formula & symmetry & method & result \\
\hline
VAu3 & P4/mmm & r2SCAN & average Bader charge of V 1.17 e; average Bader charge of Au -0.39 e \\
BaGa2Sn & Pnma & r2SCAN & average Bader charge of Ba 1.22 e; average Bader charge of Ga -0.43 e; average Bader charge of Sn -0.35 e \\
SnHgAg$_2$Te$_2$S$_2$ & Fmm2, No. 42 & r²SCAN+rVV10 & average Bader charge of Ag 0.30 e; average Bader charge of Hg 0.36 e; average Bader charge of Sn 1.18 e; average Bader charge of Te -0.31 e; average Bader charge of S -0.76 e \\
HfP2S8 & P-4n2 & r²SCAN+rVV10 & average Bader charge of Hf 2.16 e; average Bader charge of P 1.61 e; average Bader charge of S -0.67 e \\
Sc$_2$BaTe$_4$ & Cmcm, No. 63 & r²SCAN+rVV10 & average Bader charge of Ba 1.39 e; average Bader charge of Sc 1.70 e; average Bader charge of Te -1.20 e \\
Pd$_5$Ta & Cmmm, No. 65 & r2SCAN & average Bader charge of Ta 1.67 e; average Bader charge of Pd -0.33 e \\
CrSm$_8$Te$_{13}$Cl & Cmc2$_1$, No. 36 & r²SCAN+rVV10 & average Bader charge of Sm 1.74 e; average Bader charge of Cr 1.05 e; average Bader charge of Te -1.09 e; average Bader charge of Cl -0.80 e \\
ZrTi4Ru5 & P4/mmm & r2SCAN & average Bader charge of Zr 1.50 e; average Bader charge of Ti 1.45 e; average Bader charge of Ru -1.46 e \\
Cr$_4$MnMgSe$_8$ & F$\bar{4}$3m, No. 216 & r2SCAN & average Bader charge of Mg 1.65 e; average Bader charge of Mn 1.15 e; average Bader charge of Cr 1.29 e; average Bader charge of Se -0.99 e \\
monoclinic Sm2CoPdO6 & P21/c & r²SCAN+U & average Bader charge of Sm 2.21 e; average Bader charge of Co 1.43 e; average Bader charge of Pd 1.39 e; average Bader charge of O -1.21 e \\
GaZnLa$_2$ & P4/mmm, No. 123 & r2SCAN & average Bader charge of La 1.18 e; average Bader charge of Zn -1.06 e; average Bader charge of Ga -1.29 e \\
Rh$_5$Sc$_2$Te & Pbam, No. 55 & r2SCAN & average Bader charge of Sc 1.60 e; average Bader charge of Rh -0.65 e; average Bader charge of Te 0.06 e \\
Mn5NiPd6 & Immm & r2SCAN & average Bader charge of Mn 0.81 e; average Bader charge of Ni 0.06 e; average Bader charge of Pd -0.68 e \\
SrMnSi4O10 & P4/ncc & r²SCAN+U & average Bader charge of Sr 1.69 e; average Bader charge of Mn 1.56 e; average Bader charge of Si 3.35 e; average Bader charge of O -1.66 e \\
WCeO$_4$Br & Pc, No. 7 & r²SCAN+U & average Bader charge of Ce 2.22 e; average Bader charge of W 3.12 e; average Bader charge of O -1.16 e; average Bader charge of Br -0.71 e \\
Ti$_8$Gd$_7$O$_{26}$ & P1, No. 1 & r²SCAN+U & average Bader charge of Gd 2.17 e; average Bader charge of Ti 2.34 e; average Bader charge of O -1.30 e \\
Ca3PtGa3Sn2 & P-62m & r2SCAN & average Bader charge of Ca 1.35 e; average Bader charge of Pt -1.50 e; average Bader charge of Ga -0.02 e; average Bader charge of Sn -1.24 e \\
C42H18F8O4 & P-1 & r²SCAN+rVV10 & average Bader charge of C 0.20 e; average Bader charge of H 0.09 e; average Bader charge of O -1.16 e; average Bader charge of F -0.67 e \\
Sm3FeGaS7 & P63 & r2SCAN & average Bader charge of Sm 1.98 e; average Bader charge of Fe 1.07 e; average Bader charge of Ga 1.32 e; average Bader charge of S -1.19 e \\
SnCu$_2$Te$_3$ & Cc, No. 9 & r²SCAN+rVV10 & average Bader charge of Cu 0.20 e; average Bader charge of Sn 0.73 e; average Bader charge of Te -0.38 e \\
AlGaO$_3$ & Pna2$_1$, No. 33 & r2SCAN & average Bader charge of Ga 2.02 e; average Bader charge of Al 2.58 e; average Bader charge of O -1.53 e \\
Zn$_2$Cu$_2$Ni$_3$ & C2/m, No. 12 & r2SCAN & average Bader charge of Ni -0.12 e; average Bader charge of Cu -0.04 e; average Bader charge of Zn 0.22 e \\
Bi4As2Se3 & P-3m1 & r²SCAN+rVV10 & average Bader charge of Bi 0.93 e; average Bader charge of As -0.80 e; average Bader charge of Se -0.70 e \\
Pd$_4$Ce$_3$Si$_4$ & Immm, No. 71 & r2SCAN & average Bader charge of Ce 1.58 e; average Bader charge of Pd -0.98 e; average Bader charge of Si -0.20 e \\
CrPd5 & P-62m & r2SCAN & average Bader charge of Cr 1.03 e; average Bader charge of Pd -0.21 e \\
Nb$_2$ZrSb & Cmcm, No. 63 & r2SCAN & average Bader charge of Zr 1.22 e; average Bader charge of Nb 0.19 e; average Bader charge of Sb -1.61 e \\
CdCu$_3$K$_2$F$_{12}$ & R$\bar{3}$m, No. 166 & r2SCAN & average Bader charge of K 0.94 e; average Bader charge of Cu 1.67 e; average Bader charge of Cd 1.53 e; average Bader charge of F -0.70 e \\
U$_2$Sr$_2$O$_7$ & Imma, No. 74 & r²SCAN+U & average Bader charge of Sr 1.65 e; average Bader charge of U 2.83 e; average Bader charge of O -1.28 e \\
K2Ir(NH3)Cl5 & Pnma & r2SCAN & average Bader charge of K 0.88 e; average Bader charge of Ir 1.08 e; average Bader charge of N -1.07 e; average Bader charge of H 0.44 e; average Bader charge of Cl -0.61 e \\
PdTa$_2$Ti & P4mm, No. 99 & r2SCAN & average Bader charge of Ti 1.12 e; average Bader charge of Ta 0.09 e; average Bader charge of Pd -1.30 e \\
AuMgGd & P$\bar{6}$2m, No. 189 & r2SCAN & average Bader charge of Gd 1.46 e; average Bader charge of Mg 1.38 e; average Bader charge of Au -2.84 e \\
AlTlSe$_2$ & C2/c, No. 15 & r²SCAN+rVV10 & average Bader charge of Tl 0.62 e; average Bader charge of Al 2.23 e; average Bader charge of Se -1.42 e \\